Computed values

Ba7Ga10 (R-3m); r²SCAN; logarithmic volume derivative of the magnetic moment -0.41; K 33.4 GPa
CoCr₃ (No. 223); r²SCAN; logarithmic volume derivative of the magnetic moment 3.64; K 133 GPa
AuPd₆V (No. 123); r²SCAN; logarithmic volume derivative of the magnetic moment 3.02; K 181 GPa
ScLa₅ (No. 65); r²SCAN; logarithmic volume derivative of the magnetic moment 3.32; K 23.5 GPa